{"formula": "MgCdNi₄Ga₂", "sg": "Cmmm", "xc": "r2SCAN+rVV10", "unit cell volume [Å³]": 204.6, "number of formula units Z": 2}
{"formula": "VFeCo₂N", "sg": "Pmmm", "xc": "PBEsol", "unit cell volume [Å³]": 50.99, "number of atoms in the cell": 5}
{"formula": "Rb2MnCl6", "sg": "Fm-3m", "xc": "r2SCAN+U+rVV10", "conventional cell volume (Z = 4) [Å³]": 930.2}
{"formula": "NaNbMoO6", "sg": "Pc", "xc": "r2SCAN", "volume of the conventional unit cell [Å³]": 229.7, "number of atoms in the cell": 18, "volume per atom [Å³]": 12.76}
{"formula": "omega-phase titanium", "xc": "HSE06", "unit-cell volume (3 atoms) [Å³]": 50.77}
{"formula": "InGaAs₂", "sg": "Fd-3m", "xc": "r2SCAN", "unit cell volume (64 atoms) [Å³]": 1340}
{"formula": "ScSiGe", "sg": "Cmcm", "xc": "PET-OMat-S (machine-learned potential)", "unit cell volume [Å³]": 214.1, "number of atoms in the cell": 12}
{"formula": "copper indium oxide", "sg": "P4mm", "xc": "MACE-MPA-0 (machine-learned potential)", "cell volume (Z = 1) [Å³]": 53.76, "volume per atom [Å³]": 13.44}
{"formula": "Ca₄Bi₂O", "sg": "I4/mmm", "xc": "LDA", "unit cell volume [Å³]": 347.4, "number of formula units Z": 2}
{"formula": "AgF₂H", "sg": "P6₃/mmc", "xc": "PBEsol", "conventional cell volume (Z = 2) [Å³]": 110.5}
{"formula": "TaPdAl", "sg": "I4mm", "xc": "SOGGA", "volume of the conventional unit cell (Z = 2) [Å³]": 90.82}
{"formula": "potassium strontium orthovanadate", "sg": "P2₁2₁2₁", "xc": "r2SCAN+rVV10", "unit-cell volume [Å³]": 423.9, "number of atoms in the cell": 28}
{"formula": "ZrTa₂", "sg": "I4/mmm", "xc": "PET-MAD-S 1.6 (machine-learned potential)", "volume of the conventional unit cell [Å³]": 119.0, "number of formula units Z": 2}
{"formula": "CaSnTe₂", "sg": "C2/m", "xc": "r2SCAN", "volume of the conventional unit cell (Z = 2) [Å³]": 260.4}
{"formula": "Ag₂SnSeTe₂", "sg": "Cmc2₁", "xc": "HSE06", "unit cell volume [Å³]": 764.4, "number of atoms in the cell": 24}
{"formula": "Ti₃Pb", "sg": "P6₃/mmc", "xc": "optB88-vdW", "volume of the unit cell (8 atoms) [Å³]": 149.1}
{"formula": "TiFeAl", "sg": "I4mm", "xc": "r2SCAN", "unit cell volume (6 atoms) [Å³]": 84.18}
{"formula": "ScSbSe", "sg": "P4/nmm", "xc": "r2SCAN+rVV10", "unit cell volume [Å³]": 143.6, "number of formula units Z": 2}
{"formula": "Ba₂PtIn₃", "sg": "Cm", "xc": "PBEsol", "unit-cell volume (12 atoms) [Å³]": 345.6}
{"formula": "NbCrAlC", "sg": "P-6m2", "xc": "PBEsol", "volume of the conventional unit cell [Å³]": 101.0, "number of formula units Z": 2, "volume per atom [Å³]": 12.63}
{"formula": "Cd₂Hg₃Te₅", "sg": "I-4m2", "xc": "r2SCAN", "unit cell volume [Å³]": 709.3, "number of formula units Z": 2}
{"formula": "YTaRu₂", "sg": "Fm-3m", "xc": "r2SCAN", "cell volume (Z = 4) [Å³]": 276.0}
{"formula": "chalcopyrite AgGaSe2", "sg": "I-42d", "xc": "revTPSS", "cell volume V [Å³]": 398.6, "number of atoms in the cell": 16}
{"formula": "tantalum(IV) telluride", "sg": "P-6m2", "xc": "r2SCAN+D3(BJ)", "conventional cell volume [Å³]": 323.6, "number of formula units Z": 4}